First-principles data

La8RuAl2 (#12) | DFT-r2SCAN | formation energy relative to the convex hull: 39 meV atom⁻¹ | cohesive energy per atom: 4.34 eV per atom | D(EF): 0.80 per eV per atom | Sommerfeld constant without mass enhancement: 20.8 mJ/(mol K²) | volumetric mass density: 6.29 g/cm3
Co2Ni5Pd4 (#12) | DFT-r2SCAN | formation energy relative to the convex hull: 48 meV atom⁻¹ | cohesive energy per atom: 4.44 eV per atom | D(EF): 0.90 per eV per atom | Sommerfeld constant without mass enhancement: 23.3 mJ/(mol K²) | volumetric mass density: 10.26 g/cm3
Ca2YInO (#123) | DFT-r2SCAN | formation energy relative to the convex hull: 0.0 meV atom⁻¹ | cohesive energy per atom: 4.32 eV per atom | D(EF): 0.07 per eV per atom | Sommerfeld constant without mass enhancement: 0.85 mJ/(mol K²) | volumetric mass density: 4.47 g/cm3
Mg3CuSi2 (#62) | DFT-r2SCAN | formation energy relative to the convex hull: 111 meV atom⁻¹ | cohesive energy per atom: 3.15 eV per atom | D(EF): 0.34 per eV per atom | Sommerfeld constant without mass enhancement: 4.74 mJ/(mol K²) | volumetric mass density: 2.93 g/cm3
Sr2Cu2In (#71) | DFT-r2SCAN | formation energy relative to the convex hull: 51 meV atom⁻¹ | cohesive energy per atom: 2.97 eV per atom | D(EF): 0.50 per eV per atom | Sommerfeld constant without mass enhancement: 5.85 mJ/(mol K²) | volumetric mass density: 5.43 g/cm3
CuRuO4 (#88) | r2SCAN+rVV10 | formation energy relative to the convex hull: 163 meV atom⁻¹ | cohesive energy per atom: 4.47 eV per atom | D(EF): 0.33 per eV per atom | Sommerfeld constant without mass enhancement: 4.68 mJ/(mol K²) | volumetric mass density: 5.65 g/cm3
V2PdPt3 (#25) | DFT-r2SCAN | formation energy relative to the convex hull: 5 meV atom⁻¹ | cohesive energy per atom: 5.63 eV per atom | D(EF): 0.53 per eV per atom | Sommerfeld constant without mass enhancement: 7.56 mJ/(mol K²) | volumetric mass density: 15.15 g/cm3 | formation energy with SOC: -0.538 eV per atom
Co2NiGe2 (#51) | DFT-r2SCAN | formation energy relative to the convex hull: 29 meV atom⁻¹ | cohesive energy per atom: 4.49 eV per atom | D(EF): 0.46 per eV per atom | Sommerfeld constant without mass enhancement: 5.40 mJ/(mol K²) | volumetric mass density: 8.71 g/cm3